Calculated properties

Within DFT-PBEsol, Hf4Si2CO [P-3m1] is found to have a bulk modulus of 174 GPa. a film of Pnma Sb2S3 (100) on I-42d CuInS2 (110) was studied in r2SCAN+rVV10, where its work of separation equals 0.357 J/m², its shortest distance across equals 2.89 Å and its interface dipole equals -0.636 eV.